{"compound": "osbornite (titanium mononitride)", "method": "DFT (r2SCAN)", "unit cell volume (Z = 4) [Å³]": 75.82, "volume per atom [Å³]": 9.477}
{"compound": "K4SnGeSe2Te2", "space_group": "Pm", "method": "hybrid DFT (HSE06)", "unit cell volume (10 atoms) [Å³]": 382.7, "volume per atom [Å³]": 38.27}
{"compound": "ordered Ta0.75Nb0.25NO", "space_group": "Cm", "method": "DFT-PBEsol", "unit cell volume (24 atoms) [Å³]": 321.7, "volume per atom [Å³]": 13.41}
{"compound": "Au4N3Br3", "space_group": "C2", "method": "DFT-PBE", "unit cell volume (Z = 2) [Å³]": 427.4}
{"compound": "Hf2IrPtCu2Al2", "space_group": "P-4m2", "method": "DFT-PBEsol", "unit cell volume [Å³]": 122.1, "number of formula units Z": 1}
{"compound": "PbTi2HfO6", "space_group": "P4/mmm", "method": "MACE-MPA-0 (machine-learned potential)", "unit cell volume (10 atoms) [Å³]": 119.3}
{"compound": "cubic perovskite strontium metasilicate", "method": "DFT (r2SCAN)", "unit cell volume [Å³]": 48.95, "number of atoms in the cell": 5}
{"compound": "Hg3PbS4", "space_group": "P-43m", "method": "TPSS", "unit cell volume [Å³]": 234.1, "number of formula units Z": 1, "volume per atom [Å³]": 29.26}
{"compound": "InTiAl2Sb4", "space_group": "I-4", "method": "DFT-PBEsol", "unit cell volume (Z = 2) [Å³]": 494.1}
{"compound": "ordered ZnSiSb1.9375P0.0625", "space_group": "C2", "method": "HSEsol", "unit cell volume [Å³]": 3392, "number of atoms in the cell": 128, "volume per atom [Å³]": 26.50}
{"compound": "CdAl5", "space_group": "P2/m", "method": "PBE+D3", "unit cell volume (Z = 1) [Å³]": 103.1}
{"compound": "La5Sn2O12", "space_group": "C2/m", "method": "hybrid DFT (HSE06)", "unit cell volume [Å³]": 598.3, "number of atoms in the cell": 38, "volume per atom [Å³]": 15.74}
{"compound": "Ga3B2As5", "space_group": "Imm2", "method": "HSEsol", "unit cell volume (Z = 2) [Å³]": 366.5}
{"compound": "Sc2HfO5", "space_group": "P-1", "method": "DFT (r2SCAN)", "unit cell volume (32 atoms) [Å³]": 371.2}
{"compound": "Hf2Rh5AlB2", "space_group": "P4/mbm", "method": "DFT-PBE", "unit cell volume [Å³]": 270.4, "number of formula units Z": 2, "volume per atom [Å³]": 13.52}
{"compound": "Li4Ca3Si2N6", "space_group": "C2/m", "method": "r2SCAN+rVV10", "unit cell volume (30 atoms) [Å³]": 330.6}
{"compound": "LiBaAs", "space_group": "P-6m2", "method": "DFT (r2SCAN)", "unit cell volume [Å³]": 82.24, "number of formula units Z": 1}
{"compound": "Fe7O12", "space_group": "P-1", "method": "r2SCAN+U", "unit cell volume [Å³]": 199.9, "number of atoms in the cell": 19}
{"compound": "Ca2Lu3Co5C5", "space_group": "P42", "method": "DFT (r2SCAN)", "unit cell volume [Å³]": 444.9, "number of formula units Z": 2, "volume per atom [Å³]": 14.83}
{"compound": "V2Mn2FeB2", "space_group": "Pmmn", "method": "DFT (r2SCAN)", "unit cell volume (14 atoms) [Å³]": 149.7}
{"compound": "MnCoZn2", "space_group": "P4/mmm", "method": "hybrid DFT (HSE06)", "remark": "doubtful", "unit cell volume (4 atoms) [Å³]": 55.49}
{"compound": "rock-salt ScN", "space_group": "Fm-3m", "method": "DFT-PBE", "unit cell volume [Å³]": 92.14, "number of formula units Z": 4}
{"compound": "TiWAl2", "space_group": "I4/mmm", "method": "PET-OMat-S (machine-learned potential)", "unit cell volume (Z = 2) [Å³]": 125.0, "volume per atom [Å³]": 15.63}
{"compound": "Fe2Co2N", "space_group": "P4/mmm", "method": "SevenNet-0 (machine-learned potential)", "unit cell volume [Å³]": 51.29, "number of atoms in the cell": 5}
{"compound": "TbTiVN4", "space_group": "P212121", "method": "DFT (r2SCAN)", "unit cell volume (Z = 4) [Å³]": 359.5}
{"compound": "NiBi2", "space_group": "P63/mmc", "method": "DFT (r2SCAN)", "unit cell volume (12 atoms) [Å³]": 300.5, "volume per atom [Å³]": 25.04}
{"compound": "Cu3SbS4", "space_group": "P-43m", "method": "MACE-MPA-0 (machine-learned potential)", "unit cell volume [Å³]": 159.5, "number of atoms in the cell": 8}
{"compound": "CdB2ZrS3O3", "space_group": "P1", "method": "HISS", "unit cell volume [Å³]": 174.1, "number of formula units Z": 1}
{"compound": "WOsB4", "space_group": "Pmma", "method": "DFT-PBE", "unit cell volume [Å³]": 111.4, "number of atoms in the cell": 12}
{"compound": "ScAg5", "space_group": "Amm2", "method": "DFT (r2SCAN)", "unit cell volume (12 atoms) [Å³]": 214.6}
{"compound": "Ba2SrFeO6", "space_group": "Fm-3m", "method": "PET-OMat-S (machine-learned potential)", "unit cell volume [Å³]": 619.3, "number of atoms in the cell": 40}
{"compound": "TiRhCu4", "space_group": "F-43m", "method": "hybrid DFT (HSE06)", "unit cell volume (24 atoms) [Å³]": 304.5}